Calculated properties

- Os2Sb2TeS [P-1]: HSE06 density ρ 10.73 g/cm3, mean NN distance 2.499 Å, unit cell dimension a 6.348 Å, lattice parameter b 6.419 Å, length of lattice vector c 6.465 Å, Te–neighbour distance averaged over the 4 closest atoms 2.608 Å
- HfNbMn [Imma]: r²SCAN + spin-orbit coupling magnetocrystalline anisotropy coefficient 1.19 MJ/m³, magneto-crystalline anisotropy energy E_MCA 0.40 meV per magnetic atom
- Ba2CuPoO6 [Fm-3m]: r²SCAN formation energy from the elements -1.81 eV/atom
- InTaI6 [C2/m]: r²SCAN+rVV10 minimum tantalum–iodine bond distance d_min 2.75 Å, minimum indium–iodine bond distance d_min 3.14 Å
- Y8GaTe4S3 [R-3m]: r²SCAN+rVV10 reflectance at 450 nm 30 %, reflectance at 550 nm 30 %, reflectance at 633 nm 40 %, reflectance at 650 nm 43 %
- MgRh2IrB [P4/mmm]: r²SCAN electric field gradient asymmetry η at the boron nucleus 0.00
- Sc3Co2Zn9 [Immm]: r²SCAN Sc 3d orbital occupancy per atom 2.2, scandium 3d band centre (filled states only, Fermi level at zero) -1.75 eV, Co 3d orbital occupancy per atom 8.0, cobalt 3d band centre (filled states only, Fermi level at zero) -1.94 eV, Zn 3d orbital occupancy per atom 10, zinc 3d band centre (filled states only, Fermi level at zero) -7.49 eV
- Fe32O35 [P1]: r²SCAN+U total magnetic moment per atom 0.00 μB/atom